Computed values

Q: What does r2SCAN+rVV10 give for Ba4BiTe3 (Pm-3m)?
A: The zz component of the Bi electric-field-gradient tensor in its principal axis system is 0.00 ×10²¹ V/m², the zz component of the Te electric-field-gradient tensor in its principal axis system is -1.20 ×10²¹ V/m² and the Te quadrupolar asymmetry parameter η_Q is 0.00.

Q: What does DFT-r2SCAN give for AsSc4Te3 (I4/mmm, no. 139)?
A: The zz component of the As electric-field-gradient tensor in its principal axis system is -8.97 ×10²¹ V/m², the As quadrupolar asymmetry parameter η_Q is 0.00, the absolute value of eQV_zz/h at the arsenic nucleus is 67.4 MHz and the highest As NQR frequency is 33.7 MHz.

Task: estimate the DFT-r2SCAN result for IrMn4Mo (F-43m, no. 216).
Answer: zz component of the Mo electric-field-gradient tensor in its principal axis system -5.69 ×10²¹ V/m², Mo quadrupolar asymmetry parameter η_Q 0.00, absolute value of eQV_zz/h at the molybdenum nucleus 3.02 MHz, highest Mo NQR frequency 0.907 MHz, zz component of the Mn electric-field-gradient tensor in its principal axis system -3.76 ×10²¹ V/m² and Mn quadrupolar asymmetry parameter η_Q 0.03

Task: estimate the DFT-r2SCAN result for C2GeSbV4 (P-6m2, no. 187).
Answer: zz component of the Sb electric-field-gradient tensor in its principal axis system -25.4 ×10²¹ V/m², Sb quadrupolar asymmetry parameter η_Q 0.00, absolute value of eQV_zz/h at the antimony nucleus 333 MHz and highest Sb NQR frequency 100 MHz

Q: What does DFT-r2SCAN give for Al4Au3Ca2Ga (P-4m2, no. 115)?
A: The zz component of the Ca electric-field-gradient tensor in its principal axis system is 1.39 ×10²¹ V/m², the Ca quadrupolar asymmetry parameter η_Q is 0.27, the absolute value of eQV_zz/h at the calcium nucleus is 1.37 MHz, the highest Ca NQR frequency is 0.292 MHz, the zz component of the Ga electric-field-gradient tensor in its principal axis system is -6.56 ×10²¹ V/m² and the Ga quadrupolar asymmetry parameter η_Q is 0.00.

Task: estimate the r2SCAN+rVV10 result for C10H8BrN (P2_1/c, no. 14).
Answer: zz component of the N electric-field-gradient tensor in its principal axis system -7.97 ×10²¹ V/m², N quadrupolar asymmetry parameter η_Q 0.36, absolute value of eQV_zz/h at the nitrogen nucleus 3.94 MHz, highest N NQR frequency 3.31 MHz, zz component of the Br electric-field-gradient tensor in its principal axis system 72.8 ×10²¹ V/m² and Br quadrupolar asymmetry parameter η_Q 0.12

Task: estimate the DFT-r2SCAN result for Mg3Pd12Sb (P4/mmm).
Answer: zz component of the Sb electric-field-gradient tensor in its principal axis system 1.06 ×10²¹ V/m², Sb quadrupolar asymmetry parameter η_Q 0.00, absolute value of eQV_zz/h at the antimony nucleus 13.9 MHz and highest Sb NQR frequency 4.17 MHz

Q: What does DFT-r2SCAN give for Ba2Zn6Si3 (P-62m)?
A: The zz component of the Ba electric-field-gradient tensor in its principal axis system is 0.18 ×10²¹ V/m², the Ba quadrupolar asymmetry parameter η_Q is 0.00, the absolute value of eQV_zz/h at the barium nucleus is 1.03 MHz, the highest Ba NQR frequency is 0.513 MHz, the zz component of the Si electric-field-gradient tensor in its principal axis system is -1.91 ×10²¹ V/m² and the Si quadrupolar asymmetry parameter η_Q is 0.51.

Task: estimate the r2SCAN+rVV10 result for C20H40CuN6O6 (P-1, no. 2).
Answer: zz component of the Cu electric-field-gradient tensor in its principal axis system -7.93 ×10²¹ V/m², Cu quadrupolar asymmetry parameter η_Q 0.13, absolute value of eQV_zz/h at the copper nucleus 42.2 MHz and highest Cu NQR frequency 21.1 MHz

Q: What does DFT-r2SCAN give for BaMn2S5Y (P4/mmm, no. 123)?
A: The zz component of the Ba electric-field-gradient tensor in its principal axis system is 7.20 ×10²¹ V/m², the Ba quadrupolar asymmetry parameter η_Q is 0.00, the absolute value of eQV_zz/h at the barium nucleus is 41.1 MHz, the highest Ba NQR frequency is 20.5 MHz, the zz component of the Y electric-field-gradient tensor in its principal axis system is -0.42 ×10²¹ V/m² and the Y quadrupolar asymmetry parameter η_Q is 0.00.

Q: What does DFT-r2SCAN give for AgNSc2Y (P4/mmm, no. 123)?
A: The zz component of the Y electric-field-gradient tensor in its principal axis system is -9.91 ×10²¹ V/m², the Y quadrupolar asymmetry parameter η_Q is 0.00, the zz component of the Sc electric-field-gradient tensor in its principal axis system is -8.22 ×10²¹ V/m², the Sc quadrupolar asymmetry parameter η_Q is 0.04, the absolute value of eQV_zz/h at the scandium nucleus is 43.7 MHz and the highest Sc NQR frequency is 9.37 MHz.

Task: estimate the DFT-r2SCAN result for Ba4ScNb3O12 (Im-3m).
Answer: zz component of the Ba electric-field-gradient tensor in its principal axis system -0.94 ×10²¹ V/m², Ba quadrupolar asymmetry parameter η_Q 0.00, absolute value of eQV_zz/h at the barium nucleus 5.35 MHz, highest Ba NQR frequency 2.67 MHz, zz component of the Sc electric-field-gradient tensor in its principal axis system 0.00 ×10²¹ V/m² and zz component of the Nb electric-field-gradient tensor in its principal axis system -8.01 ×10²¹ V/m²

Task: estimate the r2SCAN+U+rVV10 result for Cl6Cs2MnSn (Fm-3m, no. 225).
Answer: zz component of the Cs electric-field-gradient tensor in its principal axis system 0.00 ×10²¹ V/m², zz component of the Mn electric-field-gradient tensor in its principal axis system 0.00 ×10²¹ V/m², zz component of the Sn electric-field-gradient tensor in its principal axis system -0.186 ×10²¹ V/m², Sn quadrupolar asymmetry parameter η_Q 0.00, zz component of the Cl electric-field-gradient tensor in its principal axis system 9.59 ×10²¹ V/m² and Cl quadrupolar asymmetry parameter η_Q 0.00

Q: What does DFT-r2SCAN give for Ca2Sn3O8 (C2/m)?
A: The zz component of the Ca electric-field-gradient tensor in its principal axis system is -1.98 ×10²¹ V/m², the Ca quadrupolar asymmetry parameter η_Q is 0.05, the absolute value of eQV_zz/h at the calcium nucleus is 1.96 MHz and the highest Ca NQR frequency is 0.419 MHz.

Q: What does DFT-r2SCAN give for Al4PtRhSc2 (Amm2, no. 38)?
A: The zz component of the Rh electric-field-gradient tensor in its principal axis system is -2.13 ×10²¹ V/m².

Task: estimate the DFT-r2SCAN result for ordered Ni3Ge0.2Si0.8 (P4/mmm, no. 123).
Answer: zz component of the Ge electric-field-gradient tensor in its principal axis system 1.13 ×10²¹ V/m², Ge quadrupolar asymmetry parameter η_Q 0.00, absolute value of eQV_zz/h at the germanium nucleus 5.37 MHz and highest Ge NQR frequency 0.894 MHz

Task: estimate the DFT-r2SCAN result for InSc2Y (P4/mmm, no. 123).
Answer: zz component of the In electric-field-gradient tensor in its principal axis system 2.21 ×10²¹ V/m², In quadrupolar asymmetry parameter η_Q 0.00, absolute value of eQV_zz/h at the indium nucleus 41.3 MHz and highest In NQR frequency 6.88 MHz

Q: What does DFT-r2SCAN give for Zr2OsPdSb2 (I-42d)?
A: The zz component of the Zr electric-field-gradient tensor in its principal axis system is -4.25 ×10²¹ V/m², the Zr quadrupolar asymmetry parameter η_Q is 0.93, the absolute value of eQV_zz/h at the zirconium nucleus is 18.1 MHz, the highest Zr NQR frequency is 4.84 MHz, the zz component of the Sb electric-field-gradient tensor in its principal axis system is -3.07 ×10²¹ V/m² and the Sb quadrupolar asymmetry parameter η_Q is 0.86.

Q: What does DFT-r2SCAN give for Ge3S12Y4 (R3c, no. 161)?
A: The zz component of the Ge electric-field-gradient tensor in its principal axis system is 4.87 ×10²¹ V/m², the Ge quadrupolar asymmetry parameter η_Q is 0.71, the absolute value of eQV_zz/h at the germanium nucleus is 23.1 MHz and the highest Ge NQR frequency is 3.68 MHz.

Q: What does r2SCAN+rVV10 give for PbH4Se (Cmcm)?
A: The zz component of the Pb electric-field-gradient tensor in its principal axis system is 22.1 ×10²¹ V/m², the Pb quadrupolar asymmetry parameter η_Q is 0.59, the zz component of the Se electric-field-gradient tensor in its principal axis system is 5.80 ×10²¹ V/m² and the Se quadrupolar asymmetry parameter η_Q is 0.14.

Task: estimate the DFT-r2SCAN result for AgAl3Au4Y2 (P-4m2, no. 115).
Answer: zz component of the Y electric-field-gradient tensor in its principal axis system 3.55 ×10²¹ V/m², Y quadrupolar asymmetry parameter η_Q 0.04, zz component of the Ag electric-field-gradient tensor in its principal axis system -1.72 ×10²¹ V/m² and Ag quadrupolar asymmetry parameter η_Q 0.00

Q: What does DFT-r2SCAN give for spinel Co2CuS4?
A: The zz component of the Cu electric-field-gradient tensor in its principal axis system is 0.00 ×10²¹ V/m², the zz component of the Co electric-field-gradient tensor in its principal axis system is -2.52 ×10²¹ V/m², the Co quadrupolar asymmetry parameter η_Q is 0.00, the absolute value of eQV_zz/h at the cobalt nucleus is 25.6 MHz, the highest Co NQR frequency is 5.48 MHz and the zz component of the S electric-field-gradient tensor in its principal axis system is 0.43 ×10²¹ V/m².

Task: estimate the DFT-r2SCAN result for AgBaZn2 (Cmcm, no. 63).
Answer: zz component of the Ba electric-field-gradient tensor in its principal axis system -7.19 ×10²¹ V/m², Ba quadrupolar asymmetry parameter η_Q 1, absolute value of eQV_zz/h at the barium nucleus 41.0 MHz, highest Ba NQR frequency 23.7 MHz, zz component of the Ag electric-field-gradient tensor in its principal axis system 11.6 ×10²¹ V/m² and Ag quadrupolar asymmetry parameter η_Q 0.46

Q: What does r2SCAN+rVV10 give for ClIrTe2 (R3m, no. 160)?
A: The zz component of the Cl electric-field-gradient tensor in its principal axis system is 26.2 ×10²¹ V/m², the Cl quadrupolar asymmetry parameter η_Q is 0.00, the absolute value of eQV_zz/h at the chlorine nucleus is 51.7 MHz and the highest Cl NQR frequency is 25.9 MHz.

Task: estimate the r2SCAN+rVV10 result for Cl11NRe2S2 (C2/c, no. 15).
Answer: zz component of the Re electric-field-gradient tensor in its principal axis system 1.69 ×10²¹ V/m², Re quadrupolar asymmetry parameter η_Q 0.80, absolute value of eQV_zz/h at the rhenium nucleus 79.5 MHz, highest Re NQR frequency 21.7 MHz, zz component of the N electric-field-gradient tensor in its principal axis system -7.72 ×10²¹ V/m² and N quadrupolar asymmetry parameter η_Q 0.04

Q: What does DFT-r2SCAN give for CaIrO6Si (P-31c, no. 163)?
A: The zz component of the Ca electric-field-gradient tensor in its principal axis system is -2.27 ×10²¹ V/m², the Ca quadrupolar asymmetry parameter η_Q is 0.07, the absolute value of eQV_zz/h at the calcium nucleus is 2.23 MHz, the highest Ca NQR frequency is 0.479 MHz and the Si quadrupolar asymmetry parameter η_Q is 0.04.

Task: estimate the r2SCAN+rVV10 result for CH5PO3N2 (P-1, no. 2).
Answer: zz component of the C electric-field-gradient tensor in its principal axis system 4.06 ×10²¹ V/m², C quadrupolar asymmetry parameter η_Q 0.62, zz component of the P electric-field-gradient tensor in its principal axis system -4.52 ×10²¹ V/m² and P quadrupolar asymmetry parameter η_Q 0.75

Task: estimate the DFT-r2SCAN result for AlGa3Ni3Pt (R3, no. 146).
Answer: zz component of the Ni electric-field-gradient tensor in its principal axis system -0.65 ×10²¹ V/m², Ni quadrupolar asymmetry parameter η_Q 0.92, absolute value of eQV_zz/h at the nickel nucleus 2.53 MHz, highest Ni NQR frequency 1.43 MHz, zz component of the Ga electric-field-gradient tensor in its principal axis system -6.21 ×10²¹ V/m² and Ga quadrupolar asymmetry parameter η_Q 0.09

Q: What does DFT-r2SCAN give for YZr5 (Cm, no. 8)?
A: The zz component of the Y electric-field-gradient tensor in its principal axis system is -4.96 ×10²¹ V/m² and the Y quadrupolar asymmetry parameter η_Q is 0.54.

Task: estimate the DFT-r2SCAN result for La2Pt6Si (C2/m).
Answer: zz component of the Si electric-field-gradient tensor in its principal axis system -2.68 ×10²¹ V/m² and Si quadrupolar asymmetry parameter η_Q 0.24

Q: What does r2SCAN+rVV10 give for defect stannite CdIn2Te4?
A: The zz component of the Te electric-field-gradient tensor in its principal axis system is -25.9 ×10²¹ V/m² and the Te quadrupolar asymmetry parameter η_Q is 0.50.

Task: estimate the r2SCAN+rVV10 result for BaSnSb (P4/nmm).
Answer: zz component of the Ba electric-field-gradient tensor in its principal axis system 8.50 ×10²¹ V/m², Ba quadrupolar asymmetry parameter η_Q 0.00, absolute value of eQV_zz/h at the barium nucleus 48.5 MHz, highest Ba NQR frequency 24.2 MHz, zz component of the Sn electric-field-gradient tensor in its principal axis system -22.5 ×10²¹ V/m² and Sn quadrupolar asymmetry parameter η_Q 0.00